With DFT-r2SCAN, we obtain for AgAuS₄ (#13) an elastic constant (C11) of 84.9 GPa, an elastic constant (C12) of 33.2 GPa, an elastic constant (C13) of 38.4 GPa, an elastic constant (C22) of 39.9 GPa, an elastic constant (C23) of 31.2 GPa and an elastic constant (C33) of 95.7 GPa. Calculations on a NiB/AlGaN₂(101̄0) Schottky junction with DFT-r2SCAN yield an interface energy of 1.35 J/m². With r²SCAN+rVV10, we obtain for BaY₂Te₄ (#8) a shear modulus of 17 GPa and a Young's modulus of 44 GPa. Calculations on AgCoF₄ (#65) with r²SCAN+U yield an electron mass (along a) of 2.1 m_e and an electron mass (along c) of 16 m_e. With r²SCANh, we obtain for AgGeSiP3 (Cm) a net magnetic moment of 0.00 μB per atom. Calculations on Rb₄NpO₅ (#79) with r²SCAN shifted to the HSE06 gap yield a refractive index at 589 nm (across c) of 1.81 and a refractive index at 589 nm (along c) of 1.72. Calculations on Sc₇IrBr₁₂ (#148) with r²SCAN+rVV10 yield a mean Bader charge (Sc) of 1.68 e, a mean Bader charge (Ir) of -3.02 e and a mean Bader charge (Br) of -0.73 e. With r²SCAN+U, we obtain for CuNiF6 (R-3) an other spins edge below the valence band top of 0.12 eV and an other spins edge above the conduction band bottom of 0.33 eV. Calculations on strontium zincate (#62) with DFT-r2SCAN yield a thermal pressure at 300 K (a) of 2.8 MPa/K, a thermal pressure at 300 K (b) of 3.8 MPa/K and a thermal pressure at 300 K (c) of 4.0 MPa/K. Calculations on LiAgHfSe₃ (#11) with DFT-r2SCAN yield a calculated least direct gap with spin-orbit coupling of 1.32 eV. Calculations on Fe₃Ir₄Ga (#123) with DFT-PBEsol yield a volume of 13.3 Å³ per atom. Calculations on Cd₂MnPaO₆ (#2) with r²SCAN+U yield a net magnetic moment of 0.00 μB per atom.